## ZnRh$_2$O$_5$ (Pnma, No. 62)
DFT (r2SCAN) results
cell volume V: 344.3 Å³
number of formula units Z: 4

## distrontium iridium tetroxide (Sr$_2$IrO$_4$) (I4/mmm, No. 139)
DFT (r2SCAN) results
unit cell volume: 193.8 Å³
number of formula units Z: 2